Calculated properties

RhCu5 [C2/m] by DFT (r2SCAN) (remark: metallic, and in good metals electrons carry most of the heat) → B/G 3.20, v_l 5.09 km s⁻¹, v_t 2.39 km s⁻¹, average sound velocity 2.69 km s⁻¹, Debye temperature 351 K, minimum lattice thermal conductivity 1.1 W/(m·K)
AuNb₂S₆ [C2/m, no. 12] by r2SCAN+rVV10 (remark: metallic, and in good metals electrons carry most of the heat) → B/G 1.77, v_l 3.92 km s⁻¹, v_t 2.22 km s⁻¹, average sound velocity 2.47 km s⁻¹, Debye temperature 272 K, minimum lattice thermal conductivity 0.64 W/(m·K)
ScFe₆Si₆ [P6/mmm, no. 191] by DFT (r2SCAN) (remark: metallic, and in good metals electrons carry most of the heat) → B/G 1.41, v_l 7.43 km s⁻¹, v_t 4.48 km s⁻¹, average sound velocity 4.96 km s⁻¹, Debye temperature 635 K, minimum lattice thermal conductivity 1.7 W/(m·K)
MgV4O8 [C2] by r2SCAN+U → B/G 2.21, v_l 7.23 km s⁻¹, v_t 3.84 km s⁻¹, average sound velocity 4.29 km s⁻¹, Debye temperature 571 K, minimum lattice thermal conductivity 1.7 W/(m·K)
Zr₅Ti [Amm2, no. 38] by DFT (r2SCAN) (remark: metallic, and in good metals electrons carry most of the heat) → B/G 2.35, v_l 4.95 km s⁻¹, v_t 2.58 km s⁻¹, average sound velocity 2.89 km s⁻¹, Debye temperature 304 K, minimum lattice thermal conductivity 0.71 W/(m·K)
CsAu₃S₂ [P3̄m1, no. 164] by r2SCAN+rVV10 → B/G 2.43, v_l 1.90 km s⁻¹, v_t 0.98 km s⁻¹, average sound velocity 1.10 km s⁻¹, Debye temperature 108 K, minimum lattice thermal conductivity 0.23 W/(m·K)
Sr₂PtGe [P2₁/m, no. 11] by DFT (r2SCAN) (remark: metallic, and in good metals electrons carry most of the heat) → B/G 2.62, v_l 3.30 km s⁻¹, v_t 1.66 km s⁻¹, average sound velocity 1.86 km s⁻¹, Debye temperature 181 K, minimum lattice thermal conductivity 0.39 W/(m·K)
BiAs [R3m] by r2SCAN+rVV10 → B/G 1.75, v_l 3.08 km s⁻¹, v_t 1.76 km s⁻¹, average sound velocity 1.95 km s⁻¹, Debye temperature 192 K, minimum lattice thermal conductivity 0.40 W/(m·K)
PrCr₂Al₂₀ [Fd3̄m, no. 227] by DFT (r2SCAN) (remark: metallic, and in good metals electrons carry most of the heat) → B/G 1.57, v_l 6.95 km s⁻¹, v_t 4.08 km s⁻¹, average sound velocity 4.52 km s⁻¹, Debye temperature 531 K, minimum lattice thermal conductivity 1.3 W/(m·K)
Cu₂InBS₄ [I4̄, no. 82] by DFT (r2SCAN) → B/G 2.36, v_l 5.64 km s⁻¹, v_t 2.93 km s⁻¹, average sound velocity 3.28 km s⁻¹, Debye temperature 377 K, minimum lattice thermal conductivity 0.95 W/(m·K)
C₅H₁₂Cl₂N₄OZn [P1̄, no. 2] by r2SCAN+rVV10 → B/G 2.51, v_l 3.20 km s⁻¹, v_t 1.63 km s⁻¹, average sound velocity 1.83 km s⁻¹, Debye temperature 251 K, minimum lattice thermal conductivity 0.77 W/(m·K)
ErRh3Si2 [Imma] by DFT (r2SCAN) (remark: metallic, and in good metals electrons carry most of the heat) → B/G 1.83, v_l 5.87 km s⁻¹, v_t 3.30 km s⁻¹, average sound velocity 3.67 km s⁻¹, Debye temperature 438 K, minimum lattice thermal conductivity 1.1 W/(m·K)
BT2 (BaTi₂O₅) [C2, no. 5] by DFT (r2SCAN) → B/G 1.87, v_l 6.66 km s⁻¹, v_t 3.72 km s⁻¹, average sound velocity 4.14 km s⁻¹, Debye temperature 528 K, minimum lattice thermal conductivity 1.4 W/(m·K)
Ti8Al2C3N3 [P-3m1] by DFT (r2SCAN) (remark: metallic, and in good metals electrons carry most of the heat) → B/G 1.28, v_l 9.31 km s⁻¹, v_t 5.76 km s⁻¹, average sound velocity 6.35 km s⁻¹, Debye temperature 834 K, minimum lattice thermal conductivity 2.3 W/(m·K)
Pd₂Zn₃ [R3̄m, no. 166] by DFT (r2SCAN) (remark: metallic, and in good metals electrons carry most of the heat) → B/G 3.43, v_l 4.46 km s⁻¹, v_t 2.04 km s⁻¹, average sound velocity 2.30 km s⁻¹, Debye temperature 284 K, minimum lattice thermal conductivity 0.82 W/(m·K)
BaMgNiH₄ [P2₁3, no. 198] by DFT (r2SCAN) → B/G 1.67, v_l 4.66 km s⁻¹, v_t 2.69 km s⁻¹, average sound velocity 2.99 km s⁻¹, Debye temperature 380 K, minimum lattice thermal conductivity 1.0 W/(m·K)